First-principles data

crystal; space group; theory; net moment [μB/formula unit]
Cs2NaSb; Cmcm; r2SCAN+rVV10; 0.00